DFT results

We ran r2SCAN+rVV10 on SnY₃Se₂ (C2/c) and found that its magnetization M is 0.0 μB per atom.
We ran HSE06+SOC on electrons as charge carriers in Sn₂CaS₃ (I4/mmm) and found that its absolute Seebeck coefficient S(T = 600 K) at doping level N = 1e+18 cm⁻³ is -329 μV/K, its absolute Seebeck coefficient S(T = 600 K) at doping level N = 1e+19 cm⁻³ is -334 μV/K, its absolute Seebeck coefficient S(T = 600 K) at doping level N = 1e+20 cm⁻³ is -145 μV/K and its absolute Seebeck coefficient S(T = 600 K) at doping level N = 1e+21 cm⁻³ is -50 μV/K.